First-principles data

[r²SCAN] triclinic Cu3Nb2O8 [P-1, No. 2]: constant-volume heat capacity at 50 K = 47 J/(mol K), constant-volume heat capacity at 100 K = 112 J/(mol K), constant-volume heat capacity at 200 K = 200 J/(mol K), constant-volume heat capacity at 298 K = 247 J/(mol K), constant-volume heat capacity at 600 K = 299 J/(mol K), constant-volume heat capacity at 1000 K = 315 J/(mol K)
[r²SCAN] SrS4O13 [C2/c]: constant-volume heat capacity at 50 K = 72 J/(mol K), constant-volume heat capacity at 100 K = 140 J/(mol K), constant-volume heat capacity at 200 K = 229 J/(mol K), constant-volume heat capacity at 298 K = 286 J/(mol K), constant-volume heat capacity at 600 K = 378 J/(mol K), constant-volume heat capacity at 1000 K = 418 J/(mol K)